Calculated properties

Crystal	Space group	Method	Remark	Result
SnSiO4	C222_1	GGA-PBEsol	-	volume of the conventional unit cell 389.9 Å³; number of atoms in the cell 24
SrTiO3	Imma	HSE	-	volume of the conventional unit cell 236.2 Å³; number of atoms in the cell 20
MgPd6Au5	Immm	r²SCAN	-	volume of the conventional unit cell (Z = 2) 385.7 Å³; volume per atom 16.07 Å³
B2 LaMg	-	r²SCAN	-	volume of the conventional unit cell 62.95 Å³; number of formula units Z 1
InSbTe	P2_1/m	r²SCAN	-	volume of the conventional unit cell 209.4 Å³; number of atoms in the cell 6; volume per atom 34.90 Å³
UPS	P4/nmm	r²SCAN	-	volume of the conventional unit cell 119.9 Å³; number of formula units Z 2; volume per atom 19.98 Å³
Rh3P3I5Cl	P31m	PET-MAD-S 1.6+D3(BJ) (machine-learned potential)	-	volume of the conventional unit cell 298.7 Å³; number of formula units Z 1
Ga5Al10Sb8As7	C2	r2SCAN+rVV10	-	volume of the conventional unit cell 1549 Å³; number of formula units Z 2
L10 NiFe	P4/mmm	EAM (force field)	-	volume of the conventional unit cell 22.67 Å³; number of formula units Z 1
Mg-Ag-Cu compound Mg3AgCu2	P-3m1	GGA-PBEsol	-	volume of the conventional unit cell 95.83 Å³; number of atoms in the cell 6; volume per atom 15.97 Å³
ScTaGa	P4/nmm	PET-OMat-S (machine-learned potential)	-	volume of the conventional unit cell (6 atoms) 117.9 Å³
GaAlO3	R-3c	GGA-PBEsol	-	volume of the conventional unit cell (hexagonal axes, Z = 6) 276.8 Å³
Pb2STe	R-3m	PET-MAD-S 1.6 (machine-learned potential)	-	volume of the conventional unit cell (hexagonal axes) 369.3 Å³; number of atoms in the cell 12; volume per atom 30.78 Å³
tantalum niobium nitride (TaNbN2)	Pmm2	GGA-PBEsol	-	volume of the conventional unit cell (4 atoms) 42.61 Å³
Nb-V-Au compound Nb2V2Au3	P3m1	PET-OMat-S (machine-learned potential)	not the ground state	volume of the conventional unit cell 121.0 Å³; number of atoms in the cell 7; volume per atom 17.29 Å³
tantalum niobium sulfide (TaNb3S8)	P2/m	MACE-MPA-0 (machine-learned potential)	doubtful: it relaxed to a cell whose proportions differ from the given one's by over 8%	volume of the conventional unit cell 244.9 Å³; number of formula units Z 1; volume per atom 20.40 Å³